DFT results

PET-OMat-S (machine-learned potential) run on cubic MnRhCoZn (F-43m, No. 216) finished: conventional cell volume = 201.8 Å³, number of atoms in the cell = 16
DFT-PBE run on orthorhombic LiNiGe (Pnma, No. 62) finished: conventional cell volume (Z = 4) = 170.9 Å³